Nb2TaSiGe5 (C2)
functional: PET-MAD-S 1.6 (machine-learned potential)
unit cell volume: 284.3 Å³
number of formula units Z: 2

tetragonal lead monoxide (P4/nmm, tetragonal)
functional: r²SCAN+rVV10
unit cell volume (Z = 2): 73.75 Å³

hexagonal CaAlAsO (P6₃mc, hexagonal)
functional: HSE06 hybrid DFT
unit cell volume: 149.3 Å³
number of formula units Z: 2
volume per atom: 18.67 Å³

Ta6FeC3S6 (C2/m)
functional: MACE-MPA-0 (machine-learned potential)
unit cell volume: 467.7 Å³
number of formula units Z: 2

monoclinic ordered CsNa₁.₅Li₀.₅As₀.₅P₀.₅ (Pm, monoclinic)
functional: HSE06 hybrid DFT
unit cell volume: 251.1 Å³
number of atoms in the cell: 8

orthorhombic Zn₃SiTe (Pmmm, orthorhombic)
functional: DFT-LDA
unit cell volume (Z = 1): 102.4 Å³

YSc4N5 (R-3m)
functional: r2SCAN meta-GGA
unit cell volume (hexagonal axes): 360.6 Å³
number of formula units Z: 3

CaHfRh4Si4 (P4/mmm)
functional: r2SCAN meta-GGA
unit cell volume (10 atoms): 157.5 Å³

rhombohedral thallium bismuth telluride (R3̄m, rhombohedral)
functional: SevenNet-0 (machine-learned potential)
unit cell volume (hexagonal axes): 436.3 Å³
number of formula units Z: 3

trigonal TePCl (P3m1, trigonal)
functional: DFT-LDA
unit cell volume (Z = 1): 69.46 Å³
volume per atom: 23.15 Å³

La3Bi2Se (P-3m1)
functional: r²SCAN+rVV10
unit cell volume: 200.9 Å³
number of atoms in the cell: 6

monoclinic CaMg₂In₂N₄ (Cm, monoclinic)
functional: PET-MAD-S 1.6 (machine-learned potential)
unit cell volume (18 atoms): 260.1 Å³

cubic Cr₃Sn (Pm3̄n, cubic)
functional: GGA-PBEsol
unit cell volume (8 atoms): 106.1 Å³

Ti2Mo2Tc2Al (R-3m)
functional: r2SCAN meta-GGA
unit cell volume (hexagonal axes): 315.2 Å³
number of formula units Z: 3

tetragonal HgZnTe₂ (P4̄m2, tetragonal)
functional: r2SCAN meta-GGA
unit cell volume: 127.4 Å³
number of formula units Z: 1

trigonal CdZn₂Se₃ (P3m1, trigonal)
functional: PET-OMAD-S (machine-learned potential)
unit cell volume: 145.3 Å³
number of formula units Z: 1

scheelite-type strontium molybdate (I4₁/a, tetragonal)
functional: r²SCAN+U
unit cell volume (Z = 4): 350.9 Å³
volume per atom: 14.62 Å³

trigonal Mg₂Ga₂Se₅ (P3̄m1, trigonal)
functional: r²SCAN+D3(BJ)
unit cell volume (9 atoms): 207.3 Å³
volume per atom: 23.03 Å³

Ta5WSn2 (P-4m2)
functional: GGA-PBEsol
unit cell volume: 142.9 Å³
number of atoms in the cell: 8

InGaP2 (Pmm2)
functional: GGA-PBEsol
unit cell volume: 73.67 Å³
number of formula units Z: 1
volume per atom: 18.42 Å³

tetragonal Rb₂NbF₄ (I4/mmm, tetragonal)
functional: GGA-PBEsol
unit cell volume: 253.2 Å³
number of formula units Z: 2

monoclinic YScAl₂Ge₂ (Pm, monoclinic)
functional: PET-MAD-S 1.6 (machine-learned potential)
unit cell volume: 114.8 Å³
number of formula units Z: 1
volume per atom: 19.13 Å³

MgIrRuCoC (Pmmm)
functional: GGA-PBEsol
unit cell volume: 60.70 Å³
number of formula units Z: 1

tetragonal UNiC₂ (P4/nmm, tetragonal)
functional: r2SCAN meta-GGA
unit cell volume (8 atoms): 89.92 Å³
volume per atom: 11.24 Å³

Tl3Cu2Br4Cl2 (I4/mmm)
functional: r²SCAN+rVV10
unit cell volume (22 atoms): 625.2 Å³

rhombohedral GaSiS (R3̄m, rhombohedral)
functional: r²SCAN+D4
unit cell volume (hexagonal axes, 18 atoms): 383.9 Å³

Ni4Co8PdPt3 (P3m1)
functional: EAM (force field)
unit cell volume: 192.8 Å³
number of atoms in the cell: 16

hexagonal La₃Rh₂In₃ (P6̄2m, hexagonal)
functional: r2SCAN meta-GGA
unit cell volume (Z = 1): 205.4 Å³

orthorhombic Al₂VO₅ (Cmcm, orthorhombic)
functional: r²SCAN+U+rVV10
unit cell volume: 319.0 Å³
number of atoms in the cell: 32
volume per atom: 9.970 Å³

Au3NbSe4 (P-43m)
functional: GGA-PBEsol
unit cell volume (Z = 1): 215.3 Å³

rhombohedral Li₄Mg₂AlSi (R3̄m, rhombohedral)
functional: HSE06 hybrid DFT
unit cell volume (hexagonal axes): 409.0 Å³
number of formula units Z: 3
volume per atom: 17.04 Å³

rhombohedral dimolybdenum nitride (R3̄m, rhombohedral)
functional: HISS
unit cell volume (hexagonal axes): 104.3 Å³
number of atoms in the cell: 9